First-principles data

Compound & Symmetry & Method & Remark & Result \\
\hline
C15 Fe$_2$Hf & Fd-3m & r²SCAN & - & net magnetic moment per formula unit 3.71 μB \\
Bi$_3$GaMn$_2$ & P-4m2 & r2SCAN+rVV10 & another spin order may be lower & total magnetic moment 7.31 μB/formula unit \\
lanthanum chromate(V) & P2$_1$/c & r2SCAN+U & - & magnetic moment per formula unit 1.00 μB \\
Sr2NiIrO6 & P21/c & r²SCAN & - & magnetic moment 5.0 μB per formula unit \\
Pb$_3$Zr$_5$O & P6$_3$/mcm & r²SCAN & - & net magnetic moment per formula unit 0.00 μB \\
CsCl-type iron monoaluminide & - & LDA & other calculations of this phase find no net moment & magnetic moment 0.69 μB per formula unit \\
IrLa$_2$ & I4/m & r²SCAN & - & net magnetic moment 0.00 μB/formula unit \\
Fe2CS & Pmc21 & PBEsol & another spin order may be lower & net magnetic moment per formula unit 0.63 μB \\
CdCuYP$_2$ & P2$_1$/m & r2SCAN+rVV10 & - & total spin moment 0.00 μB per formula unit \\
EuPdAl4 & Cmcm & r²SCAN & - & net moment per formula unit 0.00 μB \\
Fe$_4$Li$_5$Si$_6$O$_{20}$ & P1 & r2SCAN+U & the magnetic order is undecided & net magnetic moment per formula unit 9.00 μB \\
ErPdCu$_{4}$ & No. 216 & LDA+U & doubtful: the run may have ended in a false, metastable or unconverged electronic or spin state & net magnetic moment 0.42 μB/formula unit \\
AlBa$_3$O$_5$ & I4/mcm & r²SCAN & - & net moment per formula unit 1.00 μB \\
TaBO4 & I41/amd & r²SCAN & - & magnetic moment per formula unit 0.00 μB \\
C15 Cr$_2$Nb & - & r2SCAN+rVV10 & - & magnetic moment per formula unit 0.00 μB \\
Sc$_3$O$_5$ & P2$_1$/c & r²SCAN & the magnetic order is undecided & net magnetic moment per formula unit 0.50 μB \\